r²SCAN+rVV10 gives CaIn₂As₂ in R3̄m, no. 166 a one-dimensional r.m.s. amplitude of vibration of calcium atoms at 298 K of 0.107 Å, a one-dimensional r.m.s. amplitude of vibration of indium atoms at 298 K of 0.105 Å and a one-dimensional r.m.s. amplitude of vibration of arsenic atoms at 298 K of 0.098 Å. r²SCAN+rVV10 gives Ca₂Ga₂O₂Se₃ in P3̄m1, no. 164 a shortest Ga–O bond length of 1.77 Å, a shortest Ca–O bond length of 2.44 Å, a shortest Ga–Se bond length of 2.46 Å and a shortest Ca–Se bond length of 2.86 Å. r²SCAN+U+rVV10 predicts that CsTlCuCl₄ in P2₁/m, no. 11 has an EFG tensor eigenvalue V_zz for Cs of -0.46 ×10²¹ V/m², a η of the EFG at Cs of 0.10, a magnitude of the Cs quadrupole coupling constant of 0.038 MHz, a highest nuclear quadrupole resonance frequency of cesium of 0.008 MHz, an EFG tensor eigenvalue V_zz for Tl of 8.10 ×10²¹ V/m² and a η of the EFG at Tl of 0.33. r²SCAN+rVV10 predicts that melt-quenched amorphous Ge–Te–Se (22 at.% Ge, 39 at.% Te and 39 at.% Se) (remark: a learned potential made the glass; this method failed its lab check; its conductivities tend to be low) has an Allen-Feldman thermal conductivity at 600 K of 0.125 W/mK.